DFT results

| Crystal | Symmetry | Method | Mg quadrupolar coupling constant C_Q (absolute value) [MHz] | Highest zero-field quadrupole resonance frequency of the Mg nuclei [MHz] | EFG V_zz (V) [×10²¹ V/m²] | V-site field-gradient asymmetry parameter | V quadrupolar coupling constant C_Q (absolute value) [MHz] | Highest zero-field quadrupole resonance frequency of the V nuclei [MHz] |
|---|---|---|---|---|---|---|---|---|
| CsMgVBr6 | C2 | r²SCAN+U+rVV10 | 0.664 | 0.189 | 6.73 | 0.68 | 8.46 | 1.72 |